DFT results

ZnPd2PtO6 (Cmmm) / r²SCAN / states at the Fermi level: 0.067 per eV per atom